Calculated properties

Mg₃RuRh₂Sn₃ (P6̄2m, hexagonal)
functional: r²SCAN
mean Bader effective charge Q_B of Mg: 1.59 e
mean Bader effective charge Q_B of Ru: -1.26 e
mean Bader effective charge Q_B of Rh: -1.59 e
mean Bader effective charge Q_B of Sn: -0.12 e